Calculated properties

BaZnF4 (Cmc21) by AM05 -> unit cell volume 361.9 Å³, number of formula units Z 4
Zr3N3SF (Cmcm) by r2SCAN -> conventional cell volume (32 atoms) 486.1 Å³
tetragonal Al2CuNi2Pt (P4mm, no. 99) by PET-OMat-S (machine-learned potential) -> volume of the conventional unit cell 75.77 Å³, number of atoms in the cell 6, volume per atom 12.63 Å³
WC-type NbN (P-6m2, no. 187) by LDA -> unit cell volume (2 atoms) 20.99 Å³
tetragonal Bi5AuBa8 (I-4, no. 82) by r2SCAN+rVV10 -> unit cell volume (28 atoms) 1170 Å³, volume per atom 41.77 Å³
triclinic TcMnO3 (P-1, no. 2) by r2SCAN+U+rVV10 -> unit cell volume 110.8 Å³, number of atoms in the cell 10
orthorhombic Zr2Si3Te (Cmcm, no. 63) by r2SCAN+rVV10 -> cell volume (24 atoms) 469.2 Å³, volume per atom 19.55 Å³
monoclinic PtZrS4 (P2/m, no. 10) by LDA -> cell volume (Z = 1) 112.3 Å³, volume per atom 18.71 Å³